Simulation summary

ZrTaCu (P4/nmm) by r²SCAN => unscreened plasma energy of the conduction electrons 4.98 eV, smallest principal value of unscreened ħω_p 3.48 eV, position of the lowest plasmon resonance 18.40 eV, fraction of incident sunlight absorbed by an opaque specimen 42 %, luminous transmittance of a 10 nm thick film 18 %, bandwidth of hyperbolic dispersion 0.00 eV